Simulation summary

Compound; Symmetry; System; Functional; Remark; Result
Au2CdGeSe3Te; Cm; -; GGA-PBEsol; -; formation enthalpy -0.13 eV per atom
CdBe2Se3; Fdd2; Br_Se, 16b site (0.03, 0.42, 0.62), under growth conditions most favorable to the defect; r2SCAN with HSE06 band edges; -; formation energy (E_F = E_g/2) 0.76 eV
Mo2Ga2C; P63/mmc; -; isotropic Eliashberg theory in r2SCAN; -; isotropic Eliashberg T_c (r2SCAN) 0.0 K
Sc5Ni2; C2/c; -; r²SCAN; -; maximum ρλ over the transport axes 30.9 ×10⁻¹⁶ Ω m²
CrIrF6; R-3; -; HSE; -; max abs(m) in Cr atomic spheres 2.44 μ_B
ScTiCu4; P4/mmm; -; GGA-PBEsol; -; theoretical E_g 0.00 eV
Fe5Al2Si; Fmmm; -; PBEsol+DMFT; -; "maximum PM-phase persistent d-shell moment 2.050 μ_B; largest unscreened (instantaneous) d-shell local moment 2.418 μ_B"
EuPu2H8; Immm; -; r²SCAN; -; theoretical total gap width in the non-metallic spin channel 2.32 eV
monoclinic silicon monoarsenide; -; P_As, 4i, frac. coords. 0.33 0 0.33, growth conditions minimizing the defect's E_form; r2SCAN+rVV10 with HSE06 band edges; -; formation energy (E_F = E_g/2) -0.01 eV
ZrIrPdZn; F-43m; -; r²SCAN; -; "imaginary dielectric function ε_2 (interband only) at 3 eV 14; imaginary dielectric function ε_2 (interband only) at 5 eV 15"
Al2TeS4; I4/m; at a temperature of 300 K; r²SCAN; -; "3rd-order/2nd-order force ratio in percent for thermal displacements with classical statistics 16; % of heat-carrying phonon scattering from 4ph processes 8; wave-like tunneling share of κ_L in percent 2"
TiTa2Al4; I4/mmm; -; r²SCAN; doubtful; electrical resistivity at 300 K 50.3 μΩ-cm
Y3ScNi8; R3m; -; r²SCAN; -; "yttrium 4d density of states at the Fermi energy per eV per yttrium atom 0.32; scandium 3d density of states at the Fermi energy per eV per scandium atom 0.42; nickel 3d density of states at the Fermi energy per eV per nickel atom 0.35"
junction between GaP and GaAs0.125P0.875, pseudomorphic on GaAs0.125P0.875(001); -; -; HSE06 + SOC; -; "ΔE_c (GaAs0.125P0.875 relative to GaP) 0.0677 eV; ΔE_v (GaP relative to GaAs0.125P0.875) -0.0709 eV; theoretical energy gap of GaP 2.15 eV; theoretical energy gap of GaAs0.125P0.875 2.15 eV"
Li3Zn2SbO6; C2/m; Li_Zn, in the growth limit that most favours this defect; r2SCAN with HSE06 band edges; further charges may be stable; "defect formation energy at the valence band maximum (q = +1) 1.38 eV; defect formation energy at the valence band maximum (q = 0) 0.86 eV; defect formation energy at the valence band maximum (q = -1) 1.90 eV"
MgCd3S2Te2; P3m1; -; TASK; -; m_e* 0.21 mₑ